First-principles data

formula & symmetry & functional & result \\
\hline
tetragonal BaSr$_2$CaPt & #123 & r²SCAN & Ba magnetic moment 0.08 μ_B \\
orthorhombic Ca$_2$RhZn & #38 & r²SCAN & volume per atom 24.0 A^3/atom \\